DFT results

Compound  Space group  Case  Method  Tr(κ<sub>ph</sub>)/3 at room temperature at the HSE06 level [W/mK]  Lattice thermal conductivity along the least conductive direction at room temperature (BTE, HSE06) [W/mK]  Highest-to-lowest directional ratio of lattice thermal conductivity κ<sub>l</sub> at room temperature obtained by solving the BTE with HSE06  HSE06-BTE average phonon linewidth normalized by frequency at room temperature [%]  Proportion of lattice thermal conductivity due to interband phonon tunnelling at room temperature (Boltzmann transport, HSE06) [%]
delafossite CuRhO2  R-3m  temperature: 300  Boltzmann equation in the hybrid HSE06  112.2  100.79  1.17  0.35  0.07